Simulation summary

- GaNaTe2 (space group I-42d): r²SCAN0 cell volume V (Z = 4) 532.8 Å³
- CdI2-type SiS2 (space group P-3m1): vdW-DF3-opt2 cell volume V 54.43 Å³, number of formula units Z 1